Simulation summary

K2WOCl5 (I4mm, tetragonal) by GGA-PBEsol => cell volume V (18 atoms) 447.2 Å³
Rb2LiBiF6 (P4/mmm, tetragonal) by HSE => cell volume V (Z = 1) 170.2 Å³, volume per atom 17.02 Å³
RbNaZn2Sb2 (P-3m1, trigonal) by GGA-PBEsol => cell volume V 171.8 Å³, number of atoms in the cell 6
Ti19V4O48 (C2/m, monoclinic) by r²SCAN+U => cell volume V (142 atoms) 1494 Å³, volume per atom 10.52 Å³
La3Ni4Si4 (Immm, orthorhombic) by r²SCAN => cell volume V (Z = 2) 406.3 Å³
Sn5S2Se2Te (R3m, rhombohedral) by GGA-PBEsol => cell volume V (hexagonal axes) 782.6 Å³, number of formula units Z 3
Nb2Ag (P4/nmm, tetragonal) by DFT-LDA => cell volume V (6 atoms) 101.4 Å³
ScAg2Zn (P4mm, tetragonal) by r²SCAN+D3(BJ) => cell volume V (Z = 1) 69.33 Å³